Simulation summary

| compound | symmetry | method | absorption of a small sphere in water (400 to 700 nm) [μm²/μm³] | absorption of a small sphere in water (700 to 1350 nm) [μm²/μm³] |
|---|---|---|---|---|
| orthorhombic WFeCo intermetallic | Imma | r²SCAN | 10 | 3.8 |
| tetragonal CoNi$_{4}$Cu intermetallic | P4/mmm | r²SCAN | 14 | 3.7 |